Within PBE, TiNF (F$\bar{4}$3m, no. 216) is found to have a unit cell volume (12 atoms) of 119.6 Å³ and a volume per atom of 9.964 Å³.

Within r²SCAN+rVV10, Ag$_{2}$TaSbO$_{6}$ (P2$_{1}$, no. 4) is found to have a cell volume V (Z = 4) of 544.4 Å³.

Within r²SCAN+D3(BJ), Bi$_{4}$Te$_{3}$ (R$\bar{3}$m, no. 166) is found to have a cell volume V (hexagonal axes) of 1471 Å³ and a number of formula units Z of 6.

Within r²SCAN+rVV10, K$_{3}$Hg$_{2}$Cl$_{7}$ (I4/mmm, no. 139) is found to have a volume of the conventional unit cell (24 atoms) of 703.9 Å³.

Within r²SCAN+rVV10, Sr$_{3}$Ca$_{4}$Cd$_{4}$Sb$_{4}$Te$_{5}$ (R$\bar{3}$m, no. 166) is found to have a unit cell volume (hexagonal axes) of 1904 Å³ and a number of atoms in the cell of 60.

PdNi$_{3}$ (Cmmm, no. 65) was studied in LDA, where its cell volume (Z = 2) equals 89.95 Å³.

TiNbAl (P63/mmc) was studied in r2SCAN, where its volume of the unit cell equals 100.0 Å³ and its number of atoms in the cell equals 6.

Within PET-OMat-S (machine-learned potential), AuAgPd2In2 (P3m1) is found to have a unit cell volume of 108.2 Å³ and a number of atoms in the cell of 6.

MgMoCo (P63/mmc) was studied in r2SCAN, where its unit cell volume (6 atoms) equals 86.64 Å³ and its volume per atom equals 14.44 Å³.

AuAsO$_{4}$ (C2/c, no. 15) was studied in r²SCANh, where its conventional cell volume equals 366.5 Å³ and its number of formula units Z equals 4.

hcp Zn was studied in vdW-DF-cx, where its conventional cell volume equals 27.58 Å³ and its number of atoms in the cell equals 2.

CsTlCd$_{2}$Sb$_{2}$ (P$\bar{3}$m1, no. 164) was studied in r2SCAN (remark: doubtful: it relaxed to a cell whose proportions differ from the given one's by over 8%), where its cell volume (6 atoms) equals 215.2 Å³.

Y2GaAu (Amm2) was studied in HSE06, where its unit-cell volume (8 atoms) equals 191.8 Å³.

RbIrS$_{2}$ (P6$_{3}$/mmc, no. 194) was studied in HSE06, where its cell volume V (Z = 2) equals 167.3 Å³ and its volume per atom equals 20.92 Å³.

Within r²SCAN+U, MgCrSi$_{2}$O$_{6}$ (Pbca, no. 61) is found to have a conventional cell volume (80 atoms) of 868.0 Å³ and a volume per atom of 10.85 Å³.

CuPt$_{2}$S$_{4}$ (P2/m, no. 10) was studied in r2SCAN, where its volume of the conventional unit cell (Z = 2) equals 250.7 Å³ and its volume per atom equals 17.91 Å³.

Mn13Pd7Cu (Imm2) was studied in r2SCAN, where its unit cell volume equals 614.0 Å³ and its number of formula units Z equals 2.

BaOs$_{4}$B$_{4}$ (P4$_{2}$/n, no. 86) was studied in r2SCAN, where its cell volume V equals 238.9 Å³ and its number of atoms in the cell equals 18.

Within HSEsol, hexagonal Laves phase GdRu$_{2}$ is found to have a unit cell volume of 208.0 Å³ and a number of formula units Z of 4.

Within r2SCAN, Nb$_{6}$FePd (Pm$\bar{3}$, no. 200) is found to have a conventional cell volume (Z = 1) of 133.7 Å³.

Fe3CoSn4 (Im-3m) was studied in SevenNet-0 (machine-learned potential) (remark: not the ground state), where its cell volume (Z = 2) equals 245.4 Å³.

Mg2Pt4B (Cmmm) was studied in r2SCAN, where its unit cell volume (14 atoms) equals 208.9 Å³.

Within r²SCAN0, Li$_{5}$BrF$_{4}$ (I4/m, no. 87) is found to have a cell volume (Z = 2) of 219.0 Å³ and a volume per atom of 10.95 Å³.

Within HSE06, LaYTe$_{2}$F$_{2}$ (P2/m, no. 10) is found to have a unit-cell volume (12 atoms) of 318.6 Å³.

Ti3TaN2 (Cmcm) was studied in r2SCAN, where its unit-cell volume equals 301.7 Å³ and its number of formula units Z equals 4.

Within r2SCAN, RbCdZrF$_{7}$ (P2$_{1}$/m, no. 11) is found to have a cell volume V of 290.6 Å³, a number of formula units Z of 2 and a volume per atom of 14.53 Å³.

NaLi$_{3}$H$_{4}$ (Pm$\bar{3}$m, no. 221) was studied in PET-OMAD-S (machine-learned potential), where its volume of the conventional unit cell (8 atoms) equals 77.26 Å³ and its volume per atom equals 9.658 Å³.

Within r2SCAN, IrO(OH) (Pmn21) is found to have a unit cell volume (8 atoms) of 67.52 Å³.

Within TM, CaMgSbH (P-6m2) is found to have a unit cell volume of 80.49 Å³, a number of formula units Z of 1 and a volume per atom of 20.12 Å³.

Within r2SCAN, LiHfPtAl (F$\bar{4}$3m, no. 216) is found to have a cell volume (16 atoms) of 247.6 Å³.

La2AsBr2 (P-3m1) was studied in r²SCAN+D3(BJ), where its volume of the conventional unit cell equals 161.8 Å³, its number of atoms in the cell equals 5 and its volume per atom equals 32.36 Å³.

Within LDA, CdSO4 (Cmcm) is found to have a unit cell volume (24 atoms) of 280.8 Å³.